compound & space group & functional & result \\
\hline
LaAuI & P-3m1, no. 164 & vdW-DF-cx & unit-cell volume (Z = 2) 202.7 Å³ \\
CsK5At6 & C2/m, no. 12 & r2SCAN+rVV10 & unit-cell volume 1166 Å³; number of atoms in the cell 24; volume per atom 48.57 Å³ \\
LaCu2Au4 & I4/mmm & r2SCAN meta-GGA & unit-cell volume (14 atoms) 259.3 Å³ \\
Au2Cu3 & R-3m, no. 166 & r2SCAN meta-GGA & unit-cell volume (hexagonal axes, 15 atoms) 223.1 Å³ \\